1. Ni<sub>3</sub>Zn (Pm-3m): r²SCAN+SOC spin magnetisation 0.39 T
2. F-43m GaAs(110) on Pnma Sb2S3(100): r²SCAN+rVV10 work of separation 0.298 J/m², shortest distance across 2.54 Å, interface dipole 0.811 eV